Calculated properties

crystal	space group	case	method	remark	result
CdSb-type zinc monoantimonide	-	-	r²SCAN	-	C<sub>44</sub> 23.1 GPa; C<sub>55</sub> 47.4 GPa; C<sub>66</sub> 37.6 GPa
CaSn(H<sub>2</sub>PO<sub>2</sub>)<sub>6</sub>	R-3	-	r2SCAN+rVV10	-	Ca RMS displacement per axis at 298 K 0.140 angstrom; Sn RMS displacement per axis at 298 K 0.117 angstrom; H RMS displacement per axis at 298 K 0.227 angstrom; P RMS displacement per axis at 298 K 0.138 angstrom; O RMS displacement per axis at 298 K 0.170 angstrom
Y<sub>2</sub>ZnGa<sub>2</sub>	P4/mbm	-	r²SCAN	-	CIELAB lightness L* 74; CIELAB a* 4; colour coordinate b* -2; chroma C* 5
HfNb<sub>2</sub>Cr<sub>8</sub>Al	R3m	-	r²SCAN	-	bulk modulus K 220 GPa
Ru<sub>4</sub>Al<sub>13</sub>	C2/m	(40-1)-oriented surface, terminated by 4 Al (out of Ru<sub>2</sub>Al<sub>9</sub>) over 2 Al, Al, Ru<sub>2</sub>Al<sub>5</sub> (out of Ru<sub>2</sub>Al<sub>9</sub>) and Al	r²SCAN	-	E<sub>vac</sub> − E<sub>F</sub> 4.15 eV
C<sub>13</sub>H<sub>8</sub>ClNO<sub>4</sub>	Cc	-	r2SCAN+rVV10	-	magnitude of C<sub>Q</sub>(Cl) 69.6 MHz; highest-frequency Cl NQR line 34.9 MHz
KSrMnCl<sub>5</sub>	C2/c	-	r2SCAN+U+rVV10	-	E<sub>hull</sub> 91 meV/atom; ρ<sub>calc</sub> 2.39 g/cm3
AgPb<sub>3</sub>	P4/mmm	(102)-oriented surface	r2SCAN+rVV10	-	E<sub>vac</sub> − E<sub>F</sub> 3.95 eV
Ag<sub>3</sub>Co	I4/mmm	-	HSE	not the ground state	net spin moment 0.50 μB per atom
MnGeTeO<sub>6</sub>	P-31c	at T = 300 K	r2SCAN+U	-	median v<sub>g</sub> (heat carriers, lowest-κ direction) 2.1 km s⁻¹; τ<sub>median</sub> of heat carriers along the axis of smallest κ 14 ps
ordered Hf<sub>0.8</sub>Zr<sub>0.2</sub>Fe	P4/mmm	-	HSE	-	theoretical band gap E<sub>g</sub> 0.00 eV
SrCa<sub>3</sub>Hf<sub>4</sub>O<sub>12</sub>	Pm	V<sub>Sr</sub> defect	r2SCAN with HSE06 band edges	further charges may be stable	unpaired electron count at charge +3 1; unpaired electron count at charge +2 0.00; unpaired electron count at charge -1 1; unpaired electron count at charge -2 0.00
Zr3MnCo7Ir	R3m	-	r²SCAN	-	net spin moment 1.06 μB per atom
Sc<sub>2</sub>InN<sub>3</sub>	P-3m1	-1.2% (0001) biaxial strain	r²SCAN	-	theoretical band gap E<sub>g</sub> 1.31 eV
caesium tetrachloromercurate	Pnma	-	r2SCAN+rVV10	-	C<sub>44</sub> 1.9 GPa; C<sub>55</sub> 5.2 GPa; C<sub>66</sub> 0.0 GPa
VWB<sub>4</sub>	Immm	-	HSE	-	heat of formation -0.44 eV atom⁻¹